Calculated properties

When Fe5Co2Ni (space group Cmm2) (+2% strain along [100], no Poisson relaxation) is calculated with DFT (PBEsol), the N(E) within ~0.2 eV of EF is 1.133 states/eV per atom, the DOS spin polarization near EF is -39.28 %, the largest atomic spin magnetic moment is 2.441 Bohr magnetons, the strain energy Es is 2.824 meV atom⁻¹ and the uniaxial stress σ (positive in tension) is 4.450 GPa.

When La4SnPbGe4 (space group P4/m) is calculated with DFT (PBEsol), the N(E) within ~0.2 eV of EF is 0.440 states/eV per atom.

When MnFe7 (space group Fm-3m) is calculated with AM05+SOC, the N(E) within ~0.2 eV of EF is 1.267 states/eV per atom, the largest atomic spin magnetic moment is 3.011 Bohr magnetons and the largest orbital moment magnitude on any atom is 0.066 Bohr magnetons.

We ran WC on VW (space group Fd-3m) (+1.5% biaxial strain in (111), no Poisson relaxation) and found that its N(E) within ~0.2 eV of EF is 0.958 states/eV per atom and its average electron speed at the Fermi level is 4.852 10⁵ m/s.